Task: estimate the PBEsol+DMFT result for ZrW2NbC4 in C2/m.
Answer: electronic heat capacity coefficient γ 5.056 mJ/(mol K²)

Q: What does r2SCAN+rVV10 give for TiF$_{4}$ in C2/c?
A: The isochoric heat capacity (50 K) is 22.5 J/(mol K), the isochoric heat capacity (100 K) is 50.5 J/(mol K), the isochoric heat capacity (200 K) is 82.5 J/(mol K), the isochoric heat capacity (298 K) is 98.5 J/(mol K), the isochoric heat capacity (600 K) is 116.0 J/(mol K) and the isochoric heat capacity (1000 K) is 121.5 J/(mol K).
In experiments on TiF4 (amorphous), the heat capacity is 114.27 J/(mol K) (298 K).

Q: What does r²SCAN give for Ca3AlP3 in Cmce?
A: The isochoric heat capacity (50 K) is 32.9 J/(mol K), the isochoric heat capacity (100 K) is 89.6 J/(mol K), the isochoric heat capacity (200 K) is 140.7 J/(mol K), the isochoric heat capacity (298 K) is 157.5 J/(mol K), the isochoric heat capacity (600 K) is 170.1 J/(mol K) and the isochoric heat capacity (1000 K) is 172.9 J/(mol K).

Q: What does r²SCAN give for GaVTi in P4/nmm?
A: The energy above hull is 99 meV/atom, the cohesive energy is 4.38 eV/atom, the states at Fermi level is 0.65 per eV per atom, the unenhanced Sommerfeld coefficient is 4.56 mJ/(mol K²) and the density is 6.24 g/cm³.

Task: estimate the PBEsol+DMFT result for the (110) surface of Hf2VZn in P4/mmm (11.6 Å film).
Answer: electronic heat capacity coefficient γ 16.620 mJ/(mol K²)

Q: What does r2SCAN+U give for spinel Rh$_{2}$MnO$_{4}$?
A: The vibrational entropy (50 K) is 5.6 J/(mol K), the vibrational entropy (100 K) is 24.5 J/(mol K), the vibrational entropy (200 K) is 72.8 J/(mol K), the vibrational entropy (298 K) is 119.0 J/(mol K), the vibrational entropy (600 K) is 222.6 J/(mol K) and the vibrational entropy (1000 K) is 308.0 J/(mol K).

Q: What does PBEsol+DMFT give for RhCo5Ni2 in Pmmn?
A: The electronic heat capacity coefficient γ is 142.24 mJ/(mol K²).

Task: estimate the r²SCAN result for PdNb$_{2}$Ta$_{2}$ in I4/mmm.
Answer: energy above hull 70 meV/atom, cohesive energy 6.68 eV/atom, states at Fermi level 0.79 per eV per atom, unenhanced Sommerfeld coefficient 9.30 mJ/(mol K²), density 12.51 g/cm³ and formation energy with spin-orbit coupling -0.105 eV/atom

Q: What does r2SCAN+rVV10 give for PdBiSb in P21/m?
A: The energy above hull is 47 meV/atom, the cohesive energy is 3.50 eV/atom, the states at Fermi level is 0.44 per eV per atom, the unenhanced Sommerfeld coefficient is 3.09 mJ/(mol K²), the density is 9.70 g/cm³ and the formation energy with spin-orbit coupling is -0.225 eV/atom.

Q: What does harmonic phonons (r2SCAN+U, with PBEsol+U's Born charges) give for layered LiCrO2 in R-3m?
A: The harmonic heat capacity at 298 K by r2SCAN+U is 72.8 J/(mol K).

Task: estimate the r²SCAN result for orthorhombic BZBP (Ba3ZnB5O10(PO4)) in Pmn21, No. 31.
Answer: vibrational entropy (50 K) 38 J/(mol K), vibrational entropy (100 K) 122 J/(mol K), vibrational entropy (200 K) 276 J/(mol K), vibrational entropy (298 K) 408 J/(mol K), vibrational entropy (600 K) 713 J/(mol K) and vibrational entropy (1000 K) 984 J/(mol K)

Task: estimate the r2SCAN+U, quasi-harmonic to first order, at constant pressure, with the electrons' part, if any result for Mn$_{8}$Ca$_{3}$SrO$_{16}$ in Pm.
Answer: heat capacity at constant pressure at 300 K by r2SCAN+U 557 J/(mol K)

Q: What does PBEsol+DMFT give for Al$_{3}$Ni$_{3}$Co$_{2}$ in Amm2 (at 5 GPa)?
A: The electronic heat capacity coefficient γ is 40.480 mJ/(mol K²).

Task: estimate the PBEsol+DMFT result for Ni$_{4}$Ru in Immm.
Answer: electronic heat capacity coefficient γ 27.745 mJ/(mol K²)

Task: estimate the r²SCAN result for RuMoHf$_{2}$ in P4/mmm.
Answer: energy above hull 102 meV/atom, cohesive energy 6.56 eV/atom, states at Fermi level 0.91 per eV per atom, unenhanced Sommerfeld coefficient 8.60 mJ/(mol K²), density 13.21 g/cm³ and formation energy with spin-orbit coupling -0.401 eV/atom

Task: estimate the PBEsol+DMFT result for SnCoMg$_{2}$ in P6$_{3}$/mmc.
Answer: electronic heat capacity coefficient γ 7.388 mJ/(mol K²)